At the r2SCAN, harmonic level, Ta4GaC2 (Cmcm) shows a band-edge frequency ratio f_upper/f_lower of the first phononic bandgap calculated with r2SCAN (1 if no gap exists) of 1.07, a zero-point energy (r2SCAN) of 53.7 meV atom⁻¹ and an entropy of lattice vibrations at 298 K at the r2SCAN level of 181.3 J/(mol K).